First-principles data

At the DFT-r2SCAN level, Pb$_{2}$Si$_{5}$C (P3m1) shows a heat of formation of 0.7 eV atom⁻¹.
At the BLYP level, SnP$_{2}$S$_{6}$ (R3) (remark: it relaxed far from the starting structure) shows a heat of formation of -0.2 eV atom⁻¹.
At the DFT-r2SCAN level, HoRhZn (Pnma) shows a heat of formation of -0.8 eV atom⁻¹.
At the PET-MAD-S 1.6 (machine-learned potential) level, RuCu$_{3}$ (Cmmm) shows a heat of formation of 0.2 eV atom⁻¹.
At the HSEsol level, half-Heusler LaPdBi shows a heat of formation of -1.2 eV atom⁻¹.
At the DFT-PBEsol level, YSeH (P63/mmc) shows a heat of formation of -1.5 eV atom⁻¹.
Experiment gives ZnGeP2 (I-42d) a formation enthalpy of -96.7 kJ/mol. At the DFT-PBE level, chalcopyrite ZnGeP2 (I-42d) shows a heat of formation of -0.2 eV atom⁻¹.
At the r²SCAN+U level, Pu$_{2}$Cl$_{3}$F$_{2}$ (C2/m) shows a heat of formation of -3.0 eV atom⁻¹.
At the DFT-r2SCAN level, Ca4Au3In (Pmm2) shows a heat of formation of -0.7 eV atom⁻¹.
According to DFT-r2SCAN, Ni$_{6}$Au$_{2}$NS (R$\bar{3}$m) has a heat of formation of -0.1 eV atom⁻¹.
According to r²SCAN+U, TiTa$_{3}$O$_{6}$ (R$\bar{3}$) has a heat of formation of -2.8 eV atom⁻¹.
According to r²SCAN+U, orthorhombic YNiO$_{3}$ perovskite has a heat of formation of -2.5 eV atom⁻¹.
At the r²SCAN+rVV10 level, Ag2BiAsTe4 (P2/m) shows a heat of formation of -0.1 eV atom⁻¹.
According to DFT (LDA), CaRhGeN (P4/nmm) has a heat of formation of -0.9 eV atom⁻¹.
At the DFT-HSE06 level, NaCa2GeO4F (P1) shows a heat of formation of -2.7 eV atom⁻¹.
According to DFT-r2SCAN, In$_{3}$Al$_{2}$N$_{4}$As (R3m) has a heat of formation of -0.4 eV atom⁻¹.
At the DFT-r2SCAN level, CaMg$_{2}$(SO$_{4}$)$_{3}$ (P6$_{3}$/m) shows a heat of formation of -2.2 eV atom⁻¹.
According to DFT-r2SCAN, CdP$_{3}$ (Pmmn) has a heat of formation of -0.1 eV atom⁻¹.
At the rev-vdW-DF2 level, Mo$_{3}$TaSe$_{6}$Te$_{2}$ (P2/m) (remark: doubtful: it includes the strain energy of another functional's geometry) shows a heat of formation of -0.4 eV atom⁻¹.
According to DFT-r2SCAN, Fe4Rh (I4/m) has a heat of formation of -0.1 eV atom⁻¹.
According to DFT-PBEsol, ordered RbAuSe$_{0.25}$S$_{0.75}$ (Imm2) has a heat of formation of -0.7 eV atom⁻¹.
In the lab, CoGa (Pm-3m) shows a formation enthalpy of -71 kJ/mol (B2). According to DFT-r2SCAN, CsCl-type CoGa has a heat of formation of -0.2 eV atom⁻¹.
According to r²SCAN+rVV10, CoIrAgCu (Pmm2) has a heat of formation of 0.3 eV atom⁻¹.
When Nb2O5 (phase not stated) is measured, the formation enthalpy is -462.96 kcal/mol (298 K). At the r²SCAN+rVV10 level, Nb$_{2}$O$_{5}$ (C222$_{1}$) shows a heat of formation of -2.9 eV atom⁻¹.